Within r2SCAN+rVV10, Ba3Sr3As2P4 (P-62m) is found to have a cell volume V (Z = 1) of 381.4 Å³ and a volume per atom of 31.78 Å³.